Calculated properties

[r²SCAN] hexagonal Y2NiSi3 (space group No. 191), neutral Y vacancy (V_{Y}) (next to 12 Si), periodic cell with 24 atoms: density of states within about 0.4 eV of the Fermi energy = 0.346 states/eV per atom